First-principles data

F-43m AlP(111)A on F-43m GaAs(111)B, fit 3
functional: HSE
remark: not checked against measurements
band offset VBM(AlP) − VBM(GaAs): -1.24 eV

RbAu3Se2 (#164)
functional: r2SCAN+rVV10
incompressibility: 21 GPa

Li6B4O9 (P21/c)
functional: r²SCAN
hole mass 7° off the ab-plane normal: 8.3 m0
effective hole mass along a direction 7° from the a axis: 14 m0

VZn3 (#194)
functional: HSE
net magnetic moment μ: 0.3 Bohr magnetons per atom

Os(0001) on BaO-ended BaTiO3(001) (cubic perovskite structure)
functional: r2SCAN+rVV10
remark: this method failed a lab check: a work of adhesion's change between two substrates
interface separation energy: 0.69 J/m2
interfacial work of adhesion (bounded above by 2γ of the metal): 0.69 J/m2
angle of contact: 144 deg

Cu6AuZn12 (#148)
functional: r²SCAN
R(450 nm): 70 %
R(550 nm): 71 %
R(633 nm): 72 %
R(650 nm): 72 %

Th2NiSi2 (#12)
functional: r²SCAN
formation energy from the elements: -0.8 eV/atom

La4Co3Ni (#25)
functional: r²SCAN
maximum ρλ over the transport axes: 72.0 ×10⁻¹⁶ Ω m²

molybdenum dioxydibromide (MoO2Br2) (#25)
functional: HSE
calculated minimum direct energy gap: 1.54 eV
calculated band gap in the presence of spin-orbit coupling: 1.42 eV

La2Mn3Cu9P7 (P-6)
functional: r²SCAN
remark: metallic, and in good metals electrons carry most of the heat
bulk/shear modulus ratio: 1.93
v_l: 5.39 km s⁻¹
shear-wave speed c_s: 2.98 km s⁻¹
v_m: 3.32 km s⁻¹
Debye temp.: 403 K
κ_L,min: 1.0 W/(m K)

LaPtAl5 (#123)
functional: r²SCAN
Al 3p PDOS per atom integrated over occupied states: 2.0
barycentre of the filled part of the Al 3p band referenced to the Fermi energy: -3.57 eV

L12-ordered AgAu3(221) surface
functional: r²SCAN
surface energy: 1.0 J/m2

Ti4V3Mn5 (#38)
functional: r²SCAN
highest magnetic moment on any atom: 2.53 Bohr magnetons
μ_0M_s: 0.28 T
abs((N_↑ − N_↓)/(N_↑ + N_↓)) at E_F: 2 %

TiCr2Ag9 (#123), cell parameters taken from TiCr2Pt9
functional: r²SCAN
mean density of states in a window of roughly ±0.4 eV centred on E_F: 0.468 states/eV per atom
spin polarization P close to the Fermi level: 10.91 %
G_VRH: 43.55 GPa
Hill-averaged Young's modulus: 122.1 GPa
elastic constant C11: 231.7 GPa
elastic constant C12: 195.4 GPa

HfTaC2 (#166)
functional: HSE
formation energy from the elements: -0.9 eV/atom

cubic sodium sulfide (110)/tetragonal SrAu2O4(112)
functional: r2SCAN+rVV10
work of separation per unit area: 1.54 J/m2
d_min (film–substrate): 2.19 Å
interfacial dipole energy: -1.59 eV

C7H13IO5 (#5)
functional: r2SCAN+rVV10
I 5p PDOS per atom integrated over occupied states: 5.0
band center ε_5p − E_VBM of occupied I states: -1.29 eV

TlAlPo2(101) surface (#140), film 10.7 angstroms in thickness
functional: GGA-PBEsol
surface energy: 0.4 J/m2

CuSbTeO6 (P-31c)
functional: r2SCAN+U
maximum ρλ over the transport axes: 427 ×10⁻¹⁶ Ω m²

Nb3NiC (#63)
functional: r²SCAN
plasma energy: 3.18 eV
root mean square (RMS) electron velocity on the Fermi surface: 2.84 ×10⁵ m/s
ρ·λ: 15.3 ×10⁻¹⁶ Ω m²
lowest plasma frequency ω_p: 2.50 eV
maximum plasma energy ħω_p: 3.97 eV
ρλ along the most favorable axis: 9.99 ×10⁻¹⁶ Ω m²

HfMn2 (#166)
functional: r²SCAN
R(450 nm): 53 %
R(550 nm): 54 %
R(633 nm): 55 %
R(650 nm): 55 %

La2PdPt3Zn4 (#115)
functional: r²SCAN
remark: metallic, and in good metals electrons carry most of the heat
bulk/shear modulus ratio: 5.10
v_l: 3.69 km s⁻¹
shear-wave speed c_s: 1.46 km s⁻¹
v_m: 1.65 km s⁻¹
Debye temp.: 183 K
κ_L,min: 0.51 W/(m K)

zinc metagermanate (ZnGeO3) (#15)
functional: r²SCAN
V_zz(Ge): -9.16 ×10²¹ V/m²
Ge-site field-gradient asymmetry parameter: 0.35
Ge quadrupolar coupling constant C_Q (absolute value): 43.4 MHz
highest Ge NQR frequency: 7.17 MHz

InMoOF2 (#123)
functional: HSE
optical dielectric constant: 5.48
refr. index: 2.34
birefringence magnitude: 0.491
normal-incidence reflectance below the band gap: 0.161
electronic polarizability: 10.7 Å³ per formula unit